r²SCAN predicts that Ta3Sb [P4/mmm] has a formation energy from the elements of -0.06 eV atom⁻¹.
r²SCAN gives CuAl₂S₄ [Fd-3m] a formation energy from the elements of -0.96 eV atom⁻¹.
r²SCAN+rVV10 gives TmHBrCl [P6₃mc] a formation energy from the elements of -1.93 eV atom⁻¹.
PBEsol gives Sr₃STe₂ [P-3m1] a formation energy from the elements of -1.87 eV atom⁻¹.
r²SCAN+rVV10 gives HgIn₃F₃ [P2₁/m] a formation energy from the elements of -1.54 eV atom⁻¹.
r²SCAN gives TlAlSi2O6 [I41/a] a formation energy from the elements of -2.81 eV atom⁻¹.
AM05 gives TaTiGe₂Si₂ [Amm2] (remark: doubtful: it includes the strain energy of another functional's geometry) a formation energy from the elements of -0.40 eV atom⁻¹.
r²SCAN+rVV10 predicts that Rb2Hg3UBr6 [C2/m] has a formation energy from the elements of -1.25 eV atom⁻¹.